We ran DFT (r2SCAN) on Al3MoRu2 (P4/mmm) and found that its volume of the unit cell is 83.36 Å³ and its number of atoms in the cell is 6. We ran MACE-MPA-0 (machine-learned potential) on Co2 P2 U1 (P4/nmm, #129) and found that its volume of the unit cell is 137.5 Å³ and its number of formula units Z is 2.